{"compound": "orthorhombic FeCoB2", "space_group": "No. 26", "method": "the RPA on formation and cohesion (on r2SCAN's orbitals)", "remark": "from ferromagnetic hcp Co", "formation energy by the RPA [eV per atom]": -0.232}